Computed values

compound	space group	functional	result
Co1 In1 Ti2	P1̄	PET-OMat-S (machine-learned potential)	unit-cell volume 135.5 Å³; number of formula units Z 2; volume per atom 16.93 Å³
Cd1 Hg3 S4	R3m	SevenNet-l3i5 (machine-learned potential)	unit-cell volume (hexagonal axes) 645.7 Å³; number of formula units Z 3; volume per atom 26.90 Å³
Ge2 Rh1 Si3 Zr3	P6̄2m	PBEsol	unit-cell volume 147.0 Å³; number of atoms in the cell 9; volume per atom 16.34 Å³
Ba4Cl5F3	Pm	r2SCAN+rVV10	unit-cell volume (Z = 1) 301.4 Å³
Hf1 Os2	P6₃/mmc	r2SCAN	unit-cell volume (Z = 4) 198.1 Å³
lanthanum niobate	I4₁/amd	r2SCAN	unit-cell volume (Z = 4) 396.3 Å³
L12 Pt₃Sn	Pm3̄m	PBEsol	unit-cell volume 64.31 Å³; number of atoms in the cell 4
Ba1 C4 Mg3 N8	R3̄m	HSE06	unit-cell volume (hexagonal axes) 623.4 Å³; number of atoms in the cell 48; volume per atom 12.99 Å³
Sb2 Te2 Th1 Y1	P4mm	r2SCAN+rVV10	unit-cell volume 173.8 Å³; number of formula units Z 1
copper disulfide	C2/m	r2SCAN	unit-cell volume 299.9 Å³; number of formula units Z 6
TaV2Ga	P4/mmm	r2SCAN	unit-cell volume (Z = 1) 60.88 Å³
Al1 As1 Ga3 N3	Amm2	PBE	unit-cell volume 228.4 Å³; number of formula units Z 2; volume per atom 14.27 Å³
scheelite-type sodium perrhenate	-	PBEsol	unit-cell volume (Z = 4) 334.6 Å³
Pd1 Pt1 Se2	C2/m	LDA	unit-cell volume 299.8 Å³; number of formula units Z 4; volume per atom 18.74 Å³
Co1 La1 Ni3 Zn1	P6̄m2	r2SCAN	unit-cell volume (Z = 1) 88.74 Å³
Ag2 S1 Sn1 Te2	P3m1	LDA	unit-cell volume 135.1 Å³; number of atoms in the cell 6; volume per atom 22.52 Å³